| Crystal | Symmetry | Theory | Remark | Result |
|---|---|---|---|---|
| GdNi2Ga3 | P6/mmm | r2SCAN | - | maximum ρλ over the transport axes 13.8 ×10⁻¹⁶ Ω m² |
| C4H4AlI3N2 | P-1 | r2SCAN+D3(BJ) | doubtful | CBM effective mass 4.78 m_e |